Computed values

Compound  Symmetry  System  Theory  Remark  Result
monoclinic Cu2PtTi  P21/m  -  r2SCAN meta-GGA  -  formation energy -0.4 eV per atom
orthorhombic Ga2BaO4  Cmc21  hole carriers  r²SCAN + spin-orbit coupling  The holes are so heavy that they may hop rather than move in bands, which the calculation assumes  Seebeck coefficient at 900 K (doping 1e+18 per cm³) 882 μV/K; Seebeck coefficient at 900 K (doping 1e+19 per cm³) 683 μV/K; Seebeck coefficient at 900 K (doping 1e+20 per cm³) 485 μV/K; Seebeck coefficient at 900 K (doping 1e+21 per cm³) 287 μV/K